AgBi$_2$S$_3$Cl (P2$_1$/m) by DFT-r2SCAN => theoretical E$_g$ 1.0 eV
Ti-Pd-Au compound TiPd$_4$Au$_4$ (I4/mmm) by DFT-HSE06 => theoretical E$_g$ 0.0 eV
calcium tin telluride (CaSn$_2$Te$_3$) (P$\bar{3}$m1) by Hartree-Fock => theoretical E$_g$ 4.7 eV
barium strontium oxide (Ba$_2$SrO$_3$) (Immm), +3% strain along [010], no Poisson relaxation by DFT (LDA) => theoretical E$_g$ 2.3 eV